## Sc5GaTe4 in I4/m, at 1 GPa
DFT-PBEsol results
density of states N(E) averaged over approximately E_F ± 0.2 eV: 0.486 states/eV per atom